First-principles data

The (111) face of AlBr6Cs2Hg (Fm-3m) was studied in r2SCAN+rVV10 (remark: perhaps lowered by a distortion), where its surface energy equals 0.17 J/m².

Within r²SCAN, Ag3Ca6Sn5 (Cm) is found to have an elastic constant (C11) of 81.3 GPa, an elastic constant (C12) of 28.8 GPa, an elastic constant (C13) of 29.5 GPa, an elastic constant (C22) of 81.2 GPa, an elastic constant (C23) of 29.1 GPa and an elastic constant (C33) of 80.5 GPa.

Au6HgPd (I4/mmm) was studied in HSE, where its lowest optical phonon at the zone centre (negative if imaginary) equals 54.90 cm⁻¹.

The (10-11) face of tungsten dinitride (P6422) (15.8 Å thick) was studied in rev-vdW-DF2, where its surface electron affinity equals 5.29 eV.

Within r²SCAN, BeCu2GeS4 (I-42m) is found to have a volume of 17.1 Å³ per atom.

Electrons as charge carriers in caesium hexafluoroantimonate (R-3) was studied in r2SCAN + SOC, where its Seebeck coefficient at 600 K (doping 1e+18 per cm³) equals -564 μV/K, its Seebeck coefficient at 600 K (doping 1e+19 per cm³) equals -367 μV/K, its Seebeck coefficient at 600 K (doping 1e+20 per cm³) equals -181 μV/K and its Seebeck coefficient at 600 K (doping 1e+21 per cm³) equals -52 μV/K.

Within HSE, CsKPdSi2 (P3m1) (lattice fixed to that of CsRbPdSi2) is found to have a mean electron mass of 0.36 electron masses.

Ca2MnV2O8·2H2O (P-1) was studied in r2SCAN+U, where its field gradient Vzz (Ca) equals 2.05 ×10²¹ V/m², its field gradient's asymmetry (Ca) equals 0.88, its quadrupole coupling size (Ca) equals 2.02 MHz, its highest NQR line (Ca) equals 0.397 MHz, its field gradient Vzz (Mn) equals -3.26 ×10²¹ V/m² and its field gradient's asymmetry (Mn) equals 0.47.

CuPt2 (Pnma) was studied in r²SCAN, where its nearest neighbours (Pt–Cu) equals 2.64 Å.

The (112) surface of Zr2Co2Ga (Immm) was studied in r²SCAN (remark: on (112), with the saddle 0.40 eV below the gas), where its barrier to splitting gaseous NH3 in r2SCAN equals 0.00 eV.

Within r2SCAN-L, C2HfZr2 (R-3m) is found to have a density of states within about 0.2 eV of the Fermi level of 0.441 states/eV per atom.

the Ti3AlC(100) [Pm-3m]/PdP2O6(010) [Pmna] interface was studied in r2SCAN+rVV10, where its shortest distance across equals 1.98 Å.

Sc2ZrF11 (Ibam) was studied in HSE, where its sizes of the largest moments within atomic spheres (F) equals 0.62 μB.

Within r²SCAN, La4AgZn (P4/mmm) is found to have an electrons per atom (filled shells, La 5d) of 2.4, a band centre from the Fermi level (filled shells, La 5d) of -1.16 eV, an electrons per atom (filled shells, La 4f) of 0.1, a band centre from the Fermi level (filled shells, La 4f) of -0.82 eV, an electrons per atom (filled shells, Ag 4d) of 9.7 and a band centre from the Fermi level (filled shells, Ag 4d) of -4.97 eV.

Cl6Cs2CuSr (I4/mmm) was studied in HSE, where its theoretical band gap equals 2.93 eV.

Ge4SeTe3 (R3m) was studied in HSE, where its theoretical least direct gap equals 0.47 eV.